GaAl3PAs3 (Amm2) (+1.5% biaxial strain in the (001) plane) was studied in r2SCAN meta-GGA, where its longest As–X distance (X = first-shell neighbor) equals 2.478 Å and its ε⊥ (normal to the (001) plane) equals -1.413 %.